Calculated properties

According to DFT-PBEsol, La2NiCu3 (space group Pmm2) has an intrinsic resistivity at 300 K of 29.8 μΩ·cm.